Na₂ZnTiO₄ (P2/c) by DD-r2SCANH with spin-orbit coupling -> excess of the least direct gap over the band gap by DD-r2SCANH 0.04 eV
La₂SeS₂ (Pnma) by DD-r2SCANH with spin-orbit coupling -> excess of the least direct gap over the band gap by DD-r2SCANH 0.00 eV
Li₅TiP₃ (Imm2) by DD-r2SCANH -> excess of the least direct gap over the band gap by DD-r2SCANH 0.38 eV
alpha-MgCl₂ by DD-r2SCANH -> excess of the least direct gap over the band gap by DD-r2SCANH 0.00 eV